Li2ZrP2 (P-3m1) was studied in PET-OMat-S (machine-learned potential), where its volume of the conventional unit cell equals 85.45 Å³ and its number of formula units Z equals 1. Cs4RhO4 (C2/m) was studied in HSE06, where its volume of the conventional unit cell (Z = 2) equals 452.0 Å³. Mg₃HgS₄ (Cmmm) was studied in r2SCAN, where its volume of the conventional unit cell equals 297.9 Å³ and its number of formula units Z equals 2. Within r2SCAN, BiP₃Se₂Te₄ (Imm2) is found to have a volume of the conventional unit cell of 515.4 Å³ and a number of formula units Z of 2. Within r2SCAN, ZrPt₆Ag (Amm2) is found to have a volume of the conventional unit cell of 767.9 Å³ and a number of formula units Z of 6. Within r2SCAN, SrS₃ (P-42₁m) is found to have a volume of the conventional unit cell (Z = 2) of 180.6 Å³ and a volume per atom of 22.57 Å³. Ba₂SrMgZn₂Se₆ (C2/m) was studied in r2SCAN, where its volume of the conventional unit cell (Z = 2) equals 668.5 Å³. Within r2SCAN, Na₂Al₂Si₃O₁₀ (Fdd2) is found to have a volume of the conventional unit cell (136 atoms) of 2096 Å³. Within PET-OMAD-S (machine-learned potential), rock-salt CsCl (Fm-3m) is found to have a volume of the conventional unit cell (8 atoms) of 326.9 Å³. Within r2SCAN, γ-P₃N₅ is found to have a volume of the conventional unit cell of 148.9 Å³ and a number of atoms in the cell of 16. Li₂Ir (P6/mmm) was studied in r2SCAN+rVV10, where its volume of the conventional unit cell equals 39.15 Å³, its number of formula units Z equals 1 and its volume per atom equals 13.05 Å³. UCaO₄ (R-3m) was studied in PET-OMat-S (machine-learned potential), where its volume of the conventional unit cell (hexagonal axes, 18 atoms) equals 234.2 Å³. Within SCAN, In₄Al₂AsSb₅ (P3m1) is found to have a volume of the conventional unit cell (12 atoms) of 381.9 Å³. Within PET-OMat-S (machine-learned potential), Ca₂Sb₂O₇ (C2/m) is found to have a volume of the conventional unit cell (22 atoms) of 368.1 Å³. Hf₃SnGe₂Si₂O₁₆ (C2) was studied in PBEsol, where its volume of the conventional unit cell equals 477.9 Å³, its number of atoms in the cell equals 48 and its volume per atom equals 9.956 Å³. Pd₃AuBiSn (P3m1) was studied in LAK, where its volume of the conventional unit cell (6 atoms) equals 122.6 Å³ and its volume per atom equals 20.44 Å³. Within PBEsol, LuTlTe₂ (I4/mcm) is found to have a volume of the conventional unit cell (16 atoms) of 517.6 Å³ and a volume per atom of 32.35 Å³. Within revPBE+D3, tetrahedrite Cu₁₂Sb₄S₁₃ is found to have a volume of the conventional unit cell (Z = 2) of 1036 Å³ and a volume per atom of 17.87 Å³. Within PET-OMat-S (machine-learned potential), LiRhIn₂ (Fm-3m) is found to have a volume of the conventional unit cell (Z = 4) of 277.9 Å³. LiFeSi3O8 (P-1) was studied in r2SCAN+U, where its volume of the conventional unit cell equals 319.3 Å³ and its number of atoms in the cell equals 26. V4In2CO (P-3m1) was studied in PET-OMat-S (machine-learned potential) (remark: doubtful: it relaxed to a cell whose proportions differ from the given one's by over 8%), where its volume of the conventional unit cell (Z = 1) equals 116.6 Å³. Within PBEsol, SrCaPb₂TeS₃ (Pm) is found to have a volume of the conventional unit cell of 219.8 Å³ and a number of atoms in the cell of 8. fluorite-type AuIn₂ was studied in LDA, where its volume of the conventional unit cell equals 270.3 Å³, its number of formula units Z equals 4 and its volume per atom equals 22.52 Å³. C₂₂H₁₂S₂ (P2₁) was studied in rVV10, where its volume of the conventional unit cell (Z = 2) equals 741.2 Å³ and its volume per atom equals 10.29 Å³. Cs₆TiS₄ (P6₃mc) was studied in r2SCAN+rVV10, where its volume of the conventional unit cell equals 833.4 Å³ and its number of atoms in the cell equals 22. Co₂NiGe₂ (R3m) was studied in SevenNet-l3i5 (machine-learned potential), where its volume of the conventional unit cell (hexagonal axes, Z = 3) equals 181.7 Å³ and its volume per atom equals 12.11 Å³. matlockite-type BaFCl (P4/nmm) was studied in PBE, where its volume of the conventional unit cell (Z = 2) equals 145.0 Å³ and its volume per atom equals 24.17 Å³. Within r2SCAN, Mg2MoO5 (P-1) is found to have a volume of the conventional unit cell (16 atoms) of 180.8 Å³. Nb₂NiBi (P2₁/m) was studied in PBEsol, where its volume of the conventional unit cell equals 142.9 Å³, its number of atoms in the cell equals 8 and its volume per atom equals 17.86 Å³. Within r2SCAN+rVV10, B₄O₅S (P2₁/m) is found to have a volume of the conventional unit cell (Z = 2) of 241.2 Å³. Within LDA, beta-ZrPt is found to have a volume of the conventional unit cell of 35.53 Å³ and a number of formula units Z of 1. Within r2SCAN+rVV10, Mg₄Mn₂As₂Te₃ (R-3m) is found to have a volume of the conventional unit cell (hexagonal axes) of 756.0 Å³ and a number of formula units Z of 3.